Simulation summary

r²SCAN predicts that BeCN2 [Pmc2_1] has a magnetic moment of 0.00 μB per formula unit.
r²SCAN predicts that Rb2KTaSe4 [I-42m] has a magnetic moment of 0.00 μB per formula unit.
r²SCAN gives ZnIn2SnN4 [Cmc2_1] a magnetic moment of 0.00 μB per formula unit.
r2SCAN+rVV10 gives CdO (cadmium(II) oxide) [P6_3/mmc] a magnetic moment of 0.00 μB per formula unit.
r²SCAN predicts that Hf3TiNi2Pd2Ge4 [Cmm2] has a magnetic moment of 0.00 μB per formula unit.
PBEsol gives 211 MAX phase chromium aluminum carbide a magnetic moment of 0.00 μB per formula unit.
r2SCAN+rVV10 predicts that MgCdZn2S4 [I-42m] has a magnetic moment of 0.00 μB per formula unit.
r2SCAN+rVV10 gives ZnGe2P2 [P-3m1] a magnetic moment of 0.00 μB per formula unit.
r2SCAN+U predicts that double perovskite Ca2MnReO6 has a magnetic moment of 4.0 μB per formula unit.
r²SCAN predicts that Zr4CuAl [P-6m2] has a magnetic moment of 0.00 μB per formula unit.
r2SCAN+U predicts that Cs2TlVF6 [R-3m] has a magnetic moment of 2.0 μB per formula unit.
r²SCAN gives Ti4Fe16AlSi11 [I4/mmm] a magnetic moment of 0.00 μB per formula unit.
r²SCAN gives La2FeIr4Ga3 [P-4m2] (remark: not the ground state) a magnetic moment of 3.79 μB per formula unit.
r2SCAN+rVV10 gives RbK2CuS2 [C2/c] a magnetic moment of 0.00 μB per formula unit.
r²SCAN gives Li2FeO3 [C2/m] a magnetic moment of 0.00 μB per formula unit.
r²SCAN gives TlTi3N2 [P6_3/mmc] a magnetic moment of 0.00 μB per formula unit.
r2SCAN+U+rVV10 gives Cu2Sc2O5 [Pna2_1] a magnetic moment of 0.00 μB per formula unit.
PBEsol+U+D3(BJ)-ATM gives Gd6UO12 [R-3] (remark: other calculations of this phase find no net moment) a magnetic moment of 42.00 μB per formula unit.
r²SCAN gives CuGe2O5 [P2/m] a magnetic moment of 0.00 μB per formula unit.
r²SCAN predicts that In7GaO12 [C2/c] has a magnetic moment of 0.00 μB per formula unit.
HSE06 gives MnFe2O4 [F-43m] (remark: another spin order may be lower) a magnetic moment of 10.00 μB per formula unit.
PBE gives YbCuBi [P6_3mc] a magnetic moment of 0.00 μB per formula unit.
r²SCAN predicts that Rh3Cd2P [P4_132] has a magnetic moment of 0.00 μB per formula unit.
r2SCAN+rVV10 gives KCu2As [I41/amd] a magnetic moment of 0.00 μB per formula unit.